Simulation summary

With SevenNet-0 (machine-learned potential), we obtain for SrPb2BaHF7 (Amm2) a volume of the conventional unit cell of 434.7 Å³, a number of atoms in the cell of 24 and a volume per atom of 18.11 Å³.
Calculations on CuFe₃Sb₂O₈ (R-3m, no. 166) with r2SCAN meta-GGA yield a volume of the conventional unit cell (hexagonal axes) of 541.0 Å³ and a number of formula units Z of 3.
Calculations on η-AuSn4 (Ccce) with r2SCAN+D3(BJ) yield a volume of the conventional unit cell (20 atoms) of 499.6 Å³.
With DFT-LDA, we obtain for 1T-NiTe₂ (P-3m1, no. 164) a volume of the conventional unit cell (Z = 1) of 64.25 Å³.